Q: What does r²SCAN give for cubic Os2ZrSc [Fm-3m]?
A: The net magnetic moment is 0.00 μB/atom.

Task: estimate the r2SCAN+rVV10 result for orthorhombic hafnium carbodiimide (Hf(CN2)2) [Pnnm].
Answer: net magnetic moment 0.00 μB/atom

Q: What does r²SCAN give for tetragonal Ga4Co2Fe [I4/mmm]?
A: The net magnetic moment is 0.03 μB/atom.

Q: What does r²SCAN give for Fr2RbZnF6 [Fm-3m]?
A: The net magnetic moment is 0.10 μB/atom.

Q: What does r²SCAN give for tetragonal Fe5Ta2SiB2 [P4/mbm]?
A: The net magnetic moment is 0.00 μB/atom.

Q: What does r²SCAN give for CoRuO4 [Cmmm]?
A: The net magnetic moment is 0.00 μB/atom.

Q: What does r²SCAN give for orthorhombic CoCu2GeSe4 [Pmn21]?
A: The net magnetic moment is 0.00 μB/atom.

Q: What does r²SCAN give for hexagonal SnTaZr2YC3 [P63mc]?
A: The net magnetic moment is 0.00 μB/atom.

Q: What does r²SCAN give for orthorhombic Au3Ni13 [Amm2]?
A: The net magnetic moment is 0.61 μB/atom.

Q: What does r2SCAN+rVV10 give for RbAuNpS3 [Cmcm]?
A: The net magnetic moment is 0.50 μB/atom.

Task: estimate the r2SCAN+rVV10 result for hexagonal Be2ZnS3 [P61].
Answer: net magnetic moment 0.00 μB/atom

Task: estimate the r2SCAN+U result for orthorhombic chromium arsenate (CrAsO4) [Imma].
Answer: net magnetic moment 0.17 μB/atom